Simulation summary

Calculations on Ru4Al7In5 in Cm with PBEsol yield a cell volume V of 603.7 Å³ and a number of formula units Z of 2.